r2SCAN+rVV10 run on Rb₃Ca₂SnCl₉ [P3̄m1] finished: atomic volume = 31.5 Å³ per atom
PBEsol run on Na3WO3F3 [R3] finished: C33 = 66.63 GPa, C44 = 25.78 GPa, isotropic Poisson ratio (VRH) = 0.274, polycrystalline longitudinal elastic wave velocity v_l = 4.257 km s⁻¹, speed of sound (shear waves, polycrystal) = 2.376 km s⁻¹, Debye temperature from elastic constants = 331.9 K
r2SCAN run on Zr2Ni6Ge [P-3m1] finished: elastic shear modulus = 38.9 GPa, elastic modulus = 109 GPa, ν = 0.40, density = 8.45 g/cm^3, bulk modulus under hydrostatic loading = 186 GPa, A_U = 8.5
r2SCAN run on Na₄BiInO₆ [C2] finished: calculated lowest direct bandgap including spin-orbit interaction = 2.17 eV
r2SCAN+rVV10 run on UOI₃ [C2/m] finished: ΔE_f = -1.67 eV/atom
r2SCAN run on KGdP4O12 [C2/c] finished: average Bader charge of K = 0.91 e, average Bader charge of Gd = 2.36 e, average Bader charge of P = 3.88 e, average Bader charge of O = -1.56 e
r2SCAN run on MgNi₉Ge₂ [P4/mmm] finished: average Bader charge of Mg = 1.59 e, average Bader charge of Ni = -0.22 e, average Bader charge of Ge = 0.21 e
phonons alone in r2SCAN, at 300 K run on Ni9In7Ga2 [P-62m] finished: mean free path of conduction electrons at 300 K with the r2SCAN meta-GGA = 14.9 nm
r2SCAN+rVV10 run on Cr(111) deposited on ZrGeTe₄(010) finished: minimum atom–atom distance between film and substrate = 2.56 Å, interface dipole potential step ΔV = -0.977 eV
r2SCAN+U+rVV10 run on CsCu₂TcI₈ [C2/m] finished: calculated minimum direct band gap = 0.16 eV, calculated band gap with SOC = 0.00 eV
r2SCAN run on YSc₃Pd₈Sn₄ [R3̄m] finished: ε″ (interband, 3 eV) = 9.8, ε″ (interband, 5 eV) = 12
r2SCAN run on Hf₂FeAl₃ [R3̄m] finished: magnitude of the spin contribution to the hafnium magnetic moment in the presence of SOC = 0.17 μB, magnitude of the spin contribution to the iron magnetic moment in the presence of SOC = 2.46 μB, net spin magnetic moment including spin–orbit interaction = 1.85 μB per formula unit